DFT results

Crystal; Symmetry; Functional; Energy above the hull (EAH) [meV/atom]; Energy of cohesion [eV per atom]; DOS at EF [per eV per atom]; Bare electronic specific heat coefficient γ [mJ/(mol K²)]; Crystallographic density Dx [g/cc]
Sc5Ag4Al; P4/mmm; DFT (r2SCAN); 0.0; 3.83; 0.65; 15.3; 5.72